Simulation summary

When A-type Y2O3 is calculated with GGA-PBEsol, the volume of the unit cell is 66.26 Å³, the number of formula units Z is 1 and the volume per atom is 13.25 Å³.

We ran r²SCAN+rVV10 on Na2AgSb in Cmcm and found that its unit cell volume is 410.9 Å³ and its number of atoms in the cell is 16.

We ran r²SCAN on Rb2ThSi3O9 in P6_3/m and found that its unit cell volume (30 atoms) is 492.9 Å³.

When Mg4Ru3B5 in C2 is calculated with r²SCAN, the cell volume (24 atoms) is 293.8 Å³.

When antiperovskite Mn4N is calculated with MACE-MPA-0 (machine-learned potential), the conventional cell volume (5 atoms) is 52.13 Å³ and the volume per atom is 10.43 Å³.

When KNaO in P4/nmm is calculated with r²SCAN, the unit cell volume (Z = 2) is 96.72 Å³ and the volume per atom is 16.12 Å³.

We ran GGA-PBEsol on MgCrO2 in R-3m (remark: not the ground state) and found that its unit cell volume (hexagonal axes, 12 atoms) is 108.4 Å³.

We ran PET-MAD-S 1.6 (machine-learned potential) on Pb3SeTe2 in P-3m1 and found that its unit cell volume (6 atoms) is 199.7 Å³.

We ran r²SCAN on WMn4Ge4 in I4/m and found that its conventional cell volume (Z = 2) is 293.9 Å³.

When Ca5Pt2Ge2 in Cmce is calculated with r²SCAN, the cell volume V is 891.7 Å³ and the number of formula units Z is 4.

When YGaI4 in C2/m is calculated with r²SCAN+rVV10, the volume of the conventional unit cell is 478.8 Å³ and the number of atoms in the cell is 12.

We ran r²SCAN+D4 on LuF3 in Pm-3m and found that its unit-cell volume is 78.04 Å³, its number of atoms in the cell is 4 and its volume per atom is 19.51 Å³.

We ran r²SCAN on famatinite-type Cu3SbSe4 and found that its cell volume V is 362.1 Å³ and its number of atoms in the cell is 16.

When In3SeS in P2/m is calculated with r²SCAN, the cell volume (Z = 2) is 259.8 Å³.

When CsRb2Au3As2 in R-3m is calculated with HSE06, the unit-cell volume (hexagonal axes) is 762.3 Å³, the number of atoms in the cell is 24 and the volume per atom is 31.76 Å³.

When Bi2Po2Se in R-3m is calculated with r²SCAN+D4, the unit cell volume (hexagonal axes) is 517.4 Å³, the number of formula units Z is 3 and the volume per atom is 34.49 Å³.

When Cu2Mg9Zn14Te24 in Pm is calculated with r²SCAN, the conventional cell volume (49 atoms) is 1450 Å³.

When Mg6GaO8 in Fm-3m is calculated with r²SCAN, the unit-cell volume (60 atoms) is 589.2 Å³ and the volume per atom is 9.820 Å³.

We ran GGA-PBE on CaZr(BO3)2 in R-3 and found that its cell volume V (hexagonal axes, 30 atoms) is 349.5 Å³.

When Rb2CuRhBr6 in C2/m is calculated with r²SCAN+rVV10, the unit cell volume is 537.2 Å³ and the number of atoms in the cell is 20.

When V7Pd in I4/mmm is calculated with GGA-PBEsol, the cell volume is 209.3 Å³ and the number of formula units Z is 2.

We ran CHGNet 0.3.0 (machine-learned potential) on Sr4MgHf3O10 in I-4m2 and found that its cell volume V is 623.4 Å³ and its number of formula units Z is 2.

When CoAu3 in P4/mmm is calculated with HSE06 (remark: not the ground state), the volume of the unit cell (4 atoms) is 65.94 Å³.

When Hf3NbC4 in P4/mmm is calculated with WC, the unit cell volume (Z = 1) is 95.87 Å³.

We ran r²SCAN on LiAg in C2/m and found that its unit cell volume (8 atoms) is 129.5 Å³.

We ran r²SCAN on MgIn2Te4 in I4/m and found that its conventional cell volume is 506.5 Å³ and its number of formula units Z is 2.

When Mg2Hf2Sc in I4/mmm is calculated with r²SCAN, the volume of the conventional unit cell (10 atoms) is 221.9 Å³.

We ran GGA-PBEsol on LiCa3Ru2Ga6 in R3m and found that its conventional cell volume (hexagonal axes, 36 atoms) is 643.6 Å³.

We ran r²SCAN on Zr2AlGe in Amm2 and found that its cell volume is 153.6 Å³ and its number of atoms in the cell is 8.

We ran r²SCAN on TiZrCGe in P-6m2 and found that its volume of the conventional unit cell is 119.4 Å³ and its number of formula units Z is 2.

We ran GGA-PBEsol on TaNbN2 in Fmmm and found that its volume of the unit cell is 600.1 Å³ and its number of formula units Z is 12.

When AlBNAs in P-6m2 is calculated with LDA, the cell volume V (4 atoms) is 65.47 Å³.